Computed values

Task: estimate the r2SCAN+U result for MnP2O7 (No. 176).
Answer: shear modulus 59.3 GPa, Young modulus 143 GPa, Poisson's coefficient ν 0.21, calculated density 3.10 g cm⁻³, bulk modulus −V(∂P/∂V) 71.5 GPa and universal anisotropic index 0.77

Q: What does r2SCAN meta-GGA give for Gd(OH)3 (No. 176)?
A: The first-order pressure coefficient of the electronic gap is 33.9 meV/GPa, the calculated hydrostatic deformation potential of the gap (dE_g/dlnV) is -2.60 eV, the calculated derivative of the smallest direct gap with respect to ln V is -2.60 eV, the slope of ln(magnetic moment) vs. ln(volume) is 0.01 and the bulk modulus −V(∂P/∂V) is 76.7 GPa.

Task: estimate the PET-OMat-S (machine-learned potential) result for YScZn2 (No. 225).
Answer: wavenumber of the lowest-lying optical phonon at the Brillouin zone centre (negative if imaginary) 98.55 cm⁻¹

Q: What does r2SCAN meta-GGA give for La2Ni2Ga (P4/mbm)?
A: The 5d-projected electron count per La site in the occupied bands is 2.4, the normalized first moment of the occupied La 5d projected density of states about E_F is -2.20 eV, the 4f-projected electron count per La site in the occupied bands is 0.2, the normalized first moment of the occupied La 4f projected density of states about E_F is -1.43 eV, the 3d-projected electron count per Ni site in the occupied bands is 8.9 and the normalized first moment of the occupied Ni 3d projected density of states about E_F is -1.79 eV.

Task: estimate the r2SCAN meta-GGA result for Sc4GaSe2S (No. 10).
Answer: interband ε_2 at 3 eV 7.0 and interband ε_2 at 5 eV 6.9

Q: What does r2SCAN+U give for CaY2MoO6 (P1)?
A: The bulk modulus K is 140 GPa.

Task: estimate the r2SCAN meta-GGA result for Ca3Ni2Ge4 (No. 12).
Answer: R at λ = 450 nm 38 %, R at λ = 550 nm 45 %, R at λ = 633 nm 48 % and R at λ = 650 nm 46 %

Task: estimate the HSE06 hybrid DFT result for the (010) surface of TlNO3-III (Pnma) (ending in half a plane of Tl over O, N2O4, O, 2 Tl and O, from the bulk band edges).
Answer: E_vac − E_VBM 6.89 eV